{"compound": "F-43m AlP(110) on R-3m AgInO2(01-12)", "method": "r2SCAN+rVV10", "ideal work of separation [J m⁻²]": 1.49, "shortest nearest-neighbour distance across the interface [Å]": 1.77, "interfacial dipole [eV]": 0.87}
{"compound": "CoTlPO4", "space_group": "P21", "method": "r2SCAN+U", "crystal density [g/cm³]": 5.61, "energy above the convex hull of competing phases [meV atom⁻¹]": -13}
{"compound": "FrScC2O6", "space_group": "C2/c", "method": "r²SCAN", "energy above hull (E_hull) [meV atom⁻¹]": 0.0, "crystal density [g/cm³]": 4.33, "heat of formation with spin-orbit effects included [eV atom⁻¹]": -2.219}
{"compound": "ThCs2Cl8", "space_group": "C2/m", "method": "HSE", "calculated minimum direct band gap [eV]": 4.40, "calculated band gap including spin-orbit coupling [eV]": 4.39, "calculated min. direct gap (incl. SOC) [eV]": 4.39}
{"compound": "Sn6Pd4Ca", "space_group": "I-42m", "method": "r²SCAN", "Ca 3d PDOS at EF (states/eV/Ca atom)": 0.34, "Pd 4d PDOS at EF (states/eV/Pd atom)": 0.32, "Sn 5s PDOS at EF (states/eV/Sn atom)": 0.17, "Sn 5p PDOS at EF (states/eV/Sn atom)": 0.48}
{"compound": "Co3ScB", "space_group": "Pm-3m", "method": "r2SCAN+SOC", "N(E) within ~0.2 eV of EF [states/eV per atom]": 0.434, "largest local magnetic moment (spin contribution) [μB]": 0.531, "largest orbital moment magnitude on any atom [μB]": 0.028}
{"compound": "magnesium ditantalate (MgTa2O6)", "space_group": "P42/mnm", "system": "O(1s) photoemission peak, reference: IrO2, in space group 136", "method": "r²SCAN", "EB referred to the valence-band maximum (VBM) [eV]": 528.34, "core-level binding energy shift [eV]": -1.66, "initial-state contribution to the binding energy shift [eV]": -3.24, "final-state contribution to the core-level shift [eV]": 1.57}
{"compound": "Cu2Ba2O3", "space_group": "C2/m", "system": "holes in the valence band", "method": "r2SCAN with spin–orbit coupling", "remark": "The holes are so heavy that they may hop rather than move in bands, which the calculation assumes", "max. power factor/τ (T = 300 K) [×10¹⁰ W/(m K² s)]": 18, "max. power factor/τ (T = 600 K) [×10¹⁰ W/(m K² s)]": 21, "max. power factor/τ (T = 900 K) [×10¹⁰ W/(m K² s)]": 19}
{"compound": "AuZrGe2", "space_group": "P4/nmm", "method": "GGA-PBEsol", "cell length a [Å]": 3.897, "lattice constant c [Å]": 9.304, "crystal density [g/cm³]": 10.19, "average distance from each atom to its closest neighbor [Å]": 2.766}
{"compound": "GaRh2LaSi", "space_group": "I4mm", "method": "r²SCAN", "occupation n_5d per La atom": 2.1, "lanthanum 5d band centre (filled states only, Fermi level at zero) [eV]": -2.79, "occupation n_4f per La atom": 0.2, "lanthanum 4f band centre (filled states only, Fermi level at zero) [eV]": -2.11, "occupation n_4d per Rh atom": 8.3, "rhodium 4d band centre (filled states only, Fermi level at zero) [eV]": -2.97}
{"compound": "NbHf2Ge2", "space_group": "P4/mbm", "method": "r²SCAN", "imaginary dielectric function ε2 (interband only) at 3 eV": 15, "imaginary dielectric function ε2 (interband only) at 5 eV": 12}
{"compound": "MgPdPt4", "space_group": "P21/m", "method": "r²SCAN", "CIELAB lightness L*": 85, "CIELAB red-green coordinate a*": 1, "CIELAB yellow-blue coordinate b*": 6, "C*": 6}
{"compound": "Mo2TlKO8", "space_group": "P-3m1", "method": "r²SCAN", "avg. Bader charge (K) [e]": 0.90, "avg. Bader charge (Tl) [e]": 1.87, "avg. Bader charge (Mo) [e]": 2.73, "avg. Bader charge (O) [e]": -1.03}
{"compound": "Th5Nd", "space_group": "P4/mmm", "method": "r²SCAN", "bulk modulus [GPa]": 51}
{"compound": "C10H4ClNO2S2", "space_group": "Pnma", "method": "r2SCAN+rVV10 shifted to the HSE06 gap", "a-axis refractive index at 589 nm": 2.84, "index of refraction along b at a wavelength of 589 nm": 2.53, "real part of the refractive index for E ∥ c at 589 nm": 2.82}
{"compound": "Ir7Ni3", "space_group": "C2/m", "method": "r²SCAN", "C44 [GPa]": 196, "C55 [GPa]": 127, "C66 [GPa]": 195, "C15 [GPa]": 22.3, "C25 [GPa]": -1.0, "C35 [GPa]": -39.9}
{"compound": "Ga2MgSc", "space_group": "P4/mmm", "method": "r²SCAN", "bulk modulus [GPa]": 74}
{"compound": "CuPd8Sb2", "space_group": "Immm", "method": "r²SCAN", "absolute value of the nuclear quadrupole coupling constant of antimony [MHz]": 35.7, "highest nuclear quadrupole resonance frequency of antimony [MHz]": 10.2}
{"compound": "SnInAu", "space_group": "F-43m", "method": "r²SCAN", "unscreened Drude plasma frequency ħω_p [eV]": 6.71, "lowest plasmon excitation energy [eV]": 12.64, "plasmonic figure of merit −ε′/ε″ at 633 nm": 0.53, "total solar absorptance of an opaque surface [%]": 28, "luminous transmittance T_lum for a 10 nm thin film [%]": 14, "⟨ε2^inter⟩ (800–2500 nm)": 34}
{"compound": "CuPS3", "space_group": "P42/mnm", "method": "r2SCAN+rVV10", "elastic shear modulus [GPa]": 17, "E-modulus [GPa]": 44}
{"compound": "CuNdSrS3 (101) surface", "space_group": "Pnma", "system": "Cu termination above S and S, from the bulk band edges", "method": "HSE", "remark": "4f levels left out", "valence band maximum below the vacuum level [eV]": 6.35}
{"compound": "Ba2AsH", "space_group": "P4/nmm", "method": "vdW-DF3-opt2", "ΔEf [eV atom⁻¹]": -0.97}
{"compound": "Ba5As2O2", "space_group": "Ima2", "method": "r2SCAN+rVV10 and r2SCAN", "remark": "signs depend on the cell's orientation", "piezoelectric matrix element e15 (stress-charge form) [C/m²]": -0.13, "piezoelectric matrix element e24 (stress-charge form) [C/m²]": -0.12, "piezoelectric matrix element e31 (stress-charge form) [C/m²]": -0.52, "piezoelectric matrix element e32 (stress-charge form) [C/m²]": -0.19, "piezoelectric matrix element e33 (stress-charge form) [C/m²]": 0.74}
{"compound": "ZnCuYP2", "space_group": "P3m1", "method": "r²SCAN", "maximum longitudinal piezoelectric stress coefficient [C/m²]": 0.41, "maximum longitudinal piezoelectric coefficient d33* [pC/N]": 4.7, "largest shear piezoelectric strain coefficient [pC/N]": 11.9, "magnitude of the hydrostatic piezoelectric strain constant [pC/N]": 0.2, "largest longitudinal open-circuit electric field per unit uniaxial stress [mV m/N]": 21.2, "highest thickness coupling coefficient k_t² [%]": 0.4}